r²SCAN with HSE06's shift gives amorphous (Ta2O5)0.43(TiO2)0.519(Nb2O5)0.052 (remark: a learned potential made the glass) a calculated E_g (Tauc) of 4.300 eV and a refractive index at a wavelength of 633 nm of 2.227.
r²SCAN with HSE06's shift predicts that amorphous (B2O3)0.325(SrO)0.358(SiO2)0.318 (remark: a learned potential made the glass) has a calculated E_g (Tauc) of 6.722 eV and a refractive index at a wavelength of 633 nm of 1.576.
r²SCAN with HSE06's shift predicts that amorphous Ge29As12Te59 (at.%) (remark: a learned potential made the glass; this method failed a lab check: Tauc gap, between like materials) has a calculated E_g (Tauc) of 0.716 eV.
r²SCAN with HSE06's shift predicts that amorphous (SiO2)0.684(Al2O3)0.237(B2O3)0.079 (remark: a learned potential made the glass) has a calculated E_g (Tauc) of 6.733 eV and a refractive index at a wavelength of 633 nm of 1.502.